First-principles data

AlZr4N2S in P-6m2 by DFT (r2SCAN) (remark: metallic, and in good metals electrons carry most of the heat) => bulk over shear modulus 1.69, longitudinal sound speed 6.98 km/s, transverse sound speed 4.01 km/s, mean sound speed 4.46 km/s, Debye temperature 530 K, minimum lattice thermal conductivity 1.3 W/(m K)
CaTi4S8 in C2/m by DFT (r2SCAN) (remark: metallic, and in good metals electrons carry most of the heat) => bulk over shear modulus 1.63, longitudinal sound speed 5.52 km/s, transverse sound speed 3.21 km/s, mean sound speed 3.56 km/s, Debye temperature 381 K, minimum lattice thermal conductivity 0.86 W/(m K)
Ag2MgGeS4 in I-4 by DFT (r2SCAN) => bulk over shear modulus 3.71, longitudinal sound speed 4.48 km/s, transverse sound speed 2.00 km/s, mean sound speed 2.25 km/s, Debye temperature 238 K, minimum lattice thermal conductivity 0.59 W/(m K)
Ba2PtAu in P21/m by DFT (r2SCAN) (remark: metallic, and in good metals electrons carry most of the heat) => bulk over shear modulus 2.51, longitudinal sound speed 2.66 km/s, transverse sound speed 1.35 km/s, mean sound speed 1.52 km/s, Debye temperature 143 K, minimum lattice thermal conductivity 0.30 W/(m K)
CaLaRhGe2 in C2/m by DFT (r2SCAN) (remark: metallic, and in good metals electrons carry most of the heat) => bulk over shear modulus 2.61, longitudinal sound speed 4.19 km/s, transverse sound speed 2.11 km/s, mean sound speed 2.36 km/s, Debye temperature 246 K, minimum lattice thermal conductivity 0.57 W/(m K)
Pd8Ge2P in C2/m by DFT (r2SCAN) (remark: metallic, and in good metals electrons carry most of the heat) => bulk over shear modulus 4.71, longitudinal sound speed 4.52 km/s, transverse sound speed 1.84 km/s, mean sound speed 2.08 km/s, Debye temperature 252 K, minimum lattice thermal conductivity 0.75 W/(m K)
Hf3Pd4Bi4 in I-42m by DFT (r2SCAN) => bulk over shear modulus 2.67, longitudinal sound speed 3.70 km/s, transverse sound speed 1.85 km/s, mean sound speed 2.07 km/s, Debye temperature 214 K, minimum lattice thermal conductivity 0.49 W/(m K)
TiNb2Rh9 in P4/mmm by DFT (r2SCAN) (remark: metallic, and in good metals electrons carry most of the heat) => bulk over shear modulus 1.72, longitudinal sound speed 6.49 km/s, transverse sound speed 3.71 km/s, mean sound speed 4.12 km/s, Debye temperature 506 K, minimum lattice thermal conductivity 1.3 W/(m K)